Computed values

crystal, symmetry, case, method, remark, result
F-43m BAs(110) on P42/m PdS(110), -, -, r2SCAN+rVV10 with HSE06 band edges, -, valence band step from PdS to BAs 0.737 eV; conduction band step from PdS to BAs 1.61 eV
Ca₂Rh₄GeP₃, "P-4m2, #115", -, r2SCAN meta-GGA, -, Ca 3d partial density of states at the Fermi level per eV per Ca atom 0.25; Rh 4d partial density of states at the Fermi level per eV per Rh atom 0.42; Ge 4s partial density of states at the Fermi level per eV per Ge atom 0.038; Ge 4p partial density of states at the Fermi level per eV per Ge atom 0.34; P 3p partial density of states at the Fermi level per eV per P atom 0.27
Pb₃F₄Br₂, "P-3m1, #164", -, DFT-LDA, without LO-TO splitting, highest phonon wavenumber at q = 0 (without LO–TO splitting) 323 1/cm
PbAg₂SiSTe₃, "Cm, #8", -, GGA-PBEsol, -, electron effective mass m* 0.44 m_e
TaPd₆Pt, "I4/mmm, #139", -, r2SCAN meta-GGA, -, free-carrier plasma frequency 3.71 eV; square root of the mean-square Fermi velocity 4.64 ×10⁵ m/s; λ × ρ0 18.1 ×10⁻¹⁶ Ω m²; min. plasma freq. 3.38 eV; ħω_p (max) 3.86 eV; resistivity × MFP along the best axis 16.7 ×10⁻¹⁶ Ω m²
Ta6GaSb, Pm-3, -, r2SCAN meta-GGA, -, real permittivity ε′ at 633 nm 3.6; ε2 at 633 nm 28
Ba3InSe4Br, I4/mcm, In vacancy, r2SCAN+rVV10 with HSE06 band edges, -, zero-phonon line for hole capture in charge state -2 1.69 eV; Franck–Condon shift for hole capture at charge -2 1.14 eV; mean energy of the phonons coupled to hole capture by a centre of charge -2 6 meV; lower-bound Huang-Rhys factor for capture of a hole by the defect with charge -2 183.7; classical hole capture barrier (q = -2) 0.07 eV
double perovskite Ba₂YSbO₆, "Fm-3m, #225", holes, HSE06 with spin–orbit coupling, -, "Seebeck coefficient (1e+18 cm⁻³ doping, 900 K) 843 μV/K; Seebeck coefficient (1e+19 cm⁻³ doping, 900 K) 645 μV/K; Seebeck coefficient (1e+20 cm⁻³ doping, 900 K) 446 μV/K; Seebeck coefficient (1e+21 cm⁻³ doping, 900 K) 248 μV/K"
CdSn₇O₈, "Pmm2, #25", "neutral V(Sn) defect (site 3 of 4), 32-atom simulation cell, with respect to the elemental phases", HSE06 hybrid DFT, doubtful: it includes the strain energy of another functional's geometry, formation energy 1.92 eV
m-zirconia, -, N(O)-N(O) pair, HSE06 hybrid DFT, N_O–N_O(+6) may not be converged, "complex binding energy ((N(O)–N(O))[+6] formed from N(O)[+2] + N(O)[+4], positive if bound) 1.65 eV"
SbAsTeSe₂, "R3m, #160", "N(Se) defect, 3a (0, 0, 0.39)", r2SCAN+rVV10 with HSE06 band edges, -, E(0/-1) - E_VBM 0.00 eV; E_CBM - E(0/-1) 0.48 eV